Task: estimate the PET-MAD-S 1.6 (machine-learned potential) result for the Sr-Pt-Pd compound Sr2PtPd3 (R-3m, no. 166) (+0.8% (10-10) biaxial strain).
Answer: elastic strain energy 1.070 meV atom⁻¹ and direction-averaged in-plane stress σip (positive for tension) 1.113 GPa

Q: What does SevenNet-l3i5 (machine-learned potential) give for B2NP (R3m, no. 160) (-0.75% (0001) biaxial strain)?
A: The elastic strain energy is 1.562 meV atom⁻¹ and the direction-averaged in-plane stress σip (positive for tension) is -4.007 GPa.

Q: What does r²SCAN+SOC give for HfS (I41md) (-1% biaxial strain in the (001) plane)?
A: The elastic strain energy is 3.558 meV atom⁻¹ and the direction-averaged in-plane stress σip (positive for tension) is -3.390 GPa.

Task: estimate the DFT (PBEsol) result for Sr2ZnTe2F2 (P-4m2, no. 115) (+1.2% (100) biaxial strain).
Answer: elastic strain energy 2.064 meV atom⁻¹ and direction-averaged in-plane stress σip (positive for tension) 1.166 GPa